CuSO4·H2O (P-1) / r2SCAN+U / average Bader volume per Cu atom 9.2 Å^3 / average Bader volume per H atom 1.6 Å^3 / average Bader volume per S atom 3.5 Å^3 / average Bader volume per O atom 14.4 Å^3
Pt2SiSn (Fdd2), at the lattice parameters of Pt2GeSn / SOGGA / calculated energy gap 0.00 eV
Ba2SrSeO6 (Fm-3m), Va(O) defect / r2SCAN with HSE06 band edges (remark: further charges may be stable) / number of unpaired spins in charge state +2 0.00 / number of unpaired spins in charge state +1 1 / number of unpaired spins in charge state 0 0.00
Ta4AlC3 MAX phase / PBE0 / C33 386 GPa / C44 194 GPa / C66 149 GPa
Pb3ZrTi2O9 (Cm), Va(Zr) defect / r2SCAN with HSE06 band edges / ZPL of the conduction-band-to-defect transition (initial charge state 0) 2.68 eV / Franck–Condon shift for electron capture at charge 0 0.85 eV / average phonon energy for electron capture in charge state 0 109 meV / classical activation energy for non-radiative electron capture by a centre of charge 0 0.98 eV / luminescence band maximum for radiative capture of an electron by the defect with charge 0 1.83 eV / spectral width of the emission at T = 300 K (e⁻ capture, initial q = 0) 0.73 eV
CaMg2RuH8 (P-3m1) / r2SCAN meta-GGA / electron effective mass m* 0.69 m₀
Ti2Se3 (C2/c) / HSE06 hybrid DFT / calculated minimum direct band gap 1.17 eV
GeS/PdS2 bilayer / r2SCAN+rVV10 / interfacial binding energy (Eb) 18.44 meV Å⁻² / van der Waals gap 3.087 Å / interfacial dipole step ΔV -0.016 eV
emplectite BiCuS2 (100)/trigonal Te (10-10) heterojunction / r2SCAN+rVV10 with HSE06 band edges / VBO (BiCuS2 − Te) -0.33 eV
CrZrSe4 (P2/m) / r2SCAN+rVV10 / second-order elastic constant C11 99.6 GPa / second-order elastic constant C12 21.9 GPa / second-order elastic constant C13 25.0 GPa / second-order elastic constant C22 109 GPa / second-order elastic constant C23 23.1 GPa / second-order elastic constant C33 44.0 GPa
Zr7O11N2 (P1) / r2SCAN meta-GGA / second-order elastic constant C44 76.2 GPa / second-order elastic constant C55 83.3 GPa / second-order elastic constant C66 75.1 GPa / second-order elastic constant C14 4.1 GPa / second-order elastic constant C15 -42.5 GPa / second-order elastic constant C16 -5.6 GPa
SrYAgTe2Se (Cmcm), hole-type charge carriers / HSE06 with spin–orbit coupling / S (900 K, doping 1e+18 cm⁻³) 604 μV/K / S (900 K, doping 1e+19 cm⁻³) 407 μV/K / S (900 K, doping 1e+20 cm⁻³) 220 μV/K / S (900 K, doping 1e+21 cm⁻³) 77 μV/K
InBN2 (P-4m2), +3% uniaxial strain along [001] / r2SCAN meta-GGA / mean atomic volume 10.1 Å³/atom
PbIr2O6 (P-31m) / r2SCAN meta-GGA / interband ε2 at 3 eV 2.0 / interband ε2 at 5 eV 2.8
MgZn2P2 (P-3m1), at 300 K / r2SCAN meta-GGA / lattice thermal conductivity κL of an individual 100 nm crystallite along the a axis 2.8 W/(m K) / κL ∥ b (within one 100 nm grain) 2.8 W/(m K) / κL along c in a single 100 nm grain 1.8 W/(m K)
Dy4Te3S4 (C2/m) / r2SCAN+rVV10 / Dy–S nearest-neighbor distance 2.67 Å / closest Te–Te contact distance 2.80 Å / Dy–Te nearest-neighbor distance 3.08 Å
MnGa2Br4Cl4 (C2/m) / r2SCAN+U+rVV10 / energy above hull (E_hull) 7 meV/atom / density 3.44 g/cm^3
Pd5Cu4Au4 (I4/m) / r2SCAN meta-GGA / CIELAB lightness L* 82 / a* coordinate in CIELAB color space 1 / b* 5 / colour coordinate C* (CIELAB) 5
Sr2Ga5Ge3 (P-4m2) / r2SCAN meta-GGA / unscreened plasma energy of the conduction electrons 5.45 eV / lowest principal unscreened plasma frequency 1.38 eV / lowest plasmon frequency 13.24 eV / solar absorptance at zero transmittance 36 % / luminous transmittance of a 10 nm thick film 18 % / hyperbolic bandwidth 0.11 eV
Lu6TaO12 (R-3), (0001)-plane biaxial strain: -3% / DFT (PBEsol) / density of states within about 0.4 eV of the Fermi energy 0.424 states/eV per atom / E(ε) − E(0) 26.59 meV/atom / average in-plane stress (tensile positive) -11.39 GPa
Sc12Co6Al (Im-3) / r2SCAN meta-GGA / second-order elastic constant C11 128 GPa / second-order elastic constant C12 48.5 GPa / second-order elastic constant C44 42.0 GPa
Li2MgGeO4 (Pmn2_1) / r2SCAN meta-GGA / Ge 4s PDOS per atom integrated over occupied states 0.5 / normalized first moment of the occupied Ge 4s projected density of states about the VBM -5.91 eV / Ge 4p PDOS per atom integrated over occupied states 1.0 / normalized first moment of the occupied Ge 4p projected density of states about the VBM -3.17 eV / O 2p PDOS per atom integrated over occupied states 5.3 / normalized first moment of the occupied O 2p projected density of states about the VBM -1.47 eV
SrLaSn2 (Pmc2_1) / r2SCAN meta-GGA / density 5.80 g/cm^3
NdHfSbO6 (P312) / r2SCAN meta-GGA / mean atomic volume 14.0 Å³/atom